GGA-PBE run on BaMnO3 (space group Pm-3m) finished: unit cell volume = 60.48 Å³, number of atoms in the cell = 5
PBEsol+D3 run on SrSnS3 (space group R-3c, rhombohedral) finished: unit cell volume (hexagonal axes) = 713.3 Å³, number of atoms in the cell = 30
HSE run on Sc6Lu2InS3 (space group C2/m, monoclinic) finished: unit cell volume (Z = 2) = 533.3 Å³, volume per atom = 22.22 Å³
PBE0 run on Gd2CuO4 (space group I4/mmm) finished: unit cell volume (14 atoms) = 179.2 Å³
PET-OMat-S (machine-learned potential) run on GaAlNP (space group R3m, rhombohedral) finished: unit cell volume (hexagonal axes) = 185.4 Å³, number of atoms in the cell = 12, volume per atom = 15.45 Å³
GGA-PBEsol run on Sr3Hg2Sn2 (space group Immm, orthorhombic) finished: unit cell volume = 439.4 Å³, number of formula units Z = 2
r²SCAN+U run on Bi4Fe2O9 (space group Pc) finished: unit cell volume (Z = 2) = 444.3 Å³
PET-MAD-S 1.6 (machine-learned potential) run on Heusler LiPd2Ga finished: unit cell volume = 216.8 Å³, number of atoms in the cell = 16, volume per atom = 13.55 Å³
r²SCAN run on PtSnS (space group Pca21, orthorhombic) finished: unit cell volume = 233.9 Å³, number of atoms in the cell = 12
GGA-PBE run on Cs2Ba8Pt3Au7 (space group Amm2, orthorhombic) finished: unit cell volume (40 atoms) = 1383 Å³
r²SCAN run on Mg4Sn5O14 (space group P-1, triclinic) finished: unit cell volume = 264.5 Å³, number of formula units Z = 1
MACE-MPA-0 (machine-learned potential) run on Hf4Mn2FeCo5 (space group C2/m) finished: unit cell volume (24 atoms) = 334.1 Å³
Tersoff (force field) run on diamond (C) finished: unit cell volume = 45.33 Å³, number of atoms in the cell = 8
EAM (force field) run on TaMg (space group Pm-3m, cubic) finished: unit cell volume = 39.10 Å³, number of formula units Z = 1, volume per atom = 19.55 Å³
GGA-PBE run on K2NO8I (space group I-4m2) finished: unit cell volume (24 atoms) = 439.1 Å³, volume per atom = 18.30 Å³
r²SCAN run on Ca2Al7GaO14 (space group P1, triclinic) finished: unit cell volume = 301.3 Å³, number of formula units Z = 1
r²SCAN run on delta-TiH2 (space group Fm-3m) finished: unit cell volume (12 atoms) = 85.71 Å³
r²SCAN run on dittmarite-type KH2NiPO5 finished: unit cell volume = 214.0 Å³, number of formula units Z = 2, volume per atom = 10.70 Å³
GGA-PBEsol run on K2PdAs (space group Cmcm, orthorhombic) finished: unit cell volume = 434.4 Å³, number of formula units Z = 4
CAM-B3LYP run on Rb2LaBiTe2S2 (space group P2/m, monoclinic) finished: unit cell volume (Z = 1) = 288.9 Å³
r²SCAN+rVV10 run on HfTa2O7 (space group P212121, orthorhombic) finished: unit cell volume = 400.8 Å³, number of atoms in the cell = 40
MACE-MPA-0 (machine-learned potential) run on HfNbO4 (space group P-4m2, tetragonal) finished: unit cell volume = 66.34 Å³, number of formula units Z = 1
GGA-PBE run on VHf2TaO8 (space group P2/m) finished: unit cell volume (Z = 1) = 144.8 Å³, volume per atom = 12.07 Å³
r²SCAN run on YbMgHf2S6 (space group C2/m, monoclinic) finished: unit cell volume = 453.8 Å³, number of formula units Z = 2